First-principles data

Task: estimate the HSE06 hybrid DFT result for orthorhombic Bi2GaTaO7 (space group Imma).
Answer: theoretical energy gap 3.17 eV

Task: estimate the r2SCAN meta-GGA result for tetragonal Ni4Zn8In (space group I4/mmm).
Answer: formation enthalpy -0.15 eV per atom

Task: estimate the HSE06 hybrid DFT result for triclinic Ba3OsO6 (space group P-1).
Answer: theoretical energy gap 1.00 eV

Q: What does r2SCAN meta-GGA give for v_As^0 (site 2 of 2) in monoclinic Ga6AlP5As2 (space group Cm) (42 atoms per supercell)?
A: The total magnetic moment per cell is 1 μB and the maximum local spin moment is 0.183 μB.

Q: What does r2SCAN meta-GGA give for Pt2IBr3 (space group P1) (-1% biaxial strain in the (001) plane)?
A: The lattice parameter along the a axis is 6.286 Å, the b lattice parameter is 6.673 Å, the c-axis lattice parameter is 8.880 Å, the density ρ is 6.907 g/cm^3, the average nearest-neighbour interatomic distance is 2.471 Å and the distance from iodine to the closest atom in its first coordination shell is 2.567 Å.

Q: What does r2SCAN meta-GGA give for K2NaTlF6 (space group Fm-3m)?
A: The modulus of rigidity (G) is 21.1 GPa, the Young's modulus E is 54.6 GPa, the Poisson's ratio σ is 0.29, the density ρ is 4.24 g/cm^3, the bulk modulus is 43.6 GPa and the universal anisotropy factor AU is 0.96.

Task: estimate the r2SCAN+rVV10 result for non-crystalline 50.4Al2O3–25.6HfO2–24.1MgO (mol%) (remark: a learned potential made the glass).
Answer: density ρ 4.596 g/cm^3, elastic modulus 153.798 GPa, average cation coordination number 4.907, average bond distance 1.906 Å and energy of formation -3.289 eV per atom

Task: estimate the r2SCAN meta-GGA result for Tl2Ba2O5 (space group Pnma).
Answer: mean net atomic charge of Tl from Bader analysis 1.45 e, mean net atomic charge of Ba from Bader analysis 1.59 e and mean net atomic charge of O from Bader analysis -1.22 e

Task: estimate the r2SCAN shifted to the HSE06 gap result for trigonal LaPtSbO6 (space group P312).
Answer: direct absorption edge (α = 1 μm⁻¹) 4.30 eV, theoretical onset–gap separation (E_onset − E_gap) 0.14 eV, direct absorption edge (α = 10 μm⁻¹) 4.58 eV, absorption coefficient at 589 nm from direct transitions 0.00 per μm and limiting efficiency of a 0.5-micrometre-thick solar cell based on the direct absorption spectrum 0.0 %

Q: What does r2SCAN meta-GGA give for CdAl4As4S (space group R3m)?
A: The formation enthalpy is -0.68 eV per atom.

Q: What does r2SCAN with HSE06 band edges give for O_i in scheelite-type strontium chromate (growth conditions most conducive to defect formation) (remark: further charges may be stable)?
A: The formation energy at the VBM for charge state +1 is 1.63 eV, the formation energy at the VBM for charge state 0 is 2.74 eV, the formation energy at the VBM for charge state -1 is 6.10 eV and the formation energy at the VBM for charge state -2 is 9.34 eV.

Task: estimate the r2SCAN+rVV10 result for monoclinic CdIn2I2Cl2 (space group C2/m).
Answer: conduction-band effective mass along b 0.46 m₀, me* at 15° from a 0.83 m₀ and effective mass of electrons at an angle of 15° to the normal of the ab plane 1.6 m₀

Q: What does r2SCAN+rVV10 give for I4/mmm Ba3In2O6(001) on P63/mmc MnTe(10-10)?
A: The interfacial work of separation is 0.26 J/m^2, the shortest nearest-neighbor distance across the interface is 3.69 Å and the interface dipole is -0.34 eV.

Q: What does r2SCAN+rVV10 give for tetragonal La2Y2O (space group P4/mmm)?
A: The real part of the dielectric function at 633 nm is -8.0 and the imaginary permittivity ε″ at 633 nm is 18.

Task: estimate the r2SCAN meta-GGA result for orthorhombic Fe2NiIr (space group Cmmm).
Answer: nearest-neighbour Fe–Ir distance 2.56 Å and nearest-neighbour Fe–Ni distance 2.56 Å

Task: estimate the r2SCAN+U result for tetragonal BiMnRhO6 (space group P42nm).
Answer: net magnetic moment μ 0.33 μB per atom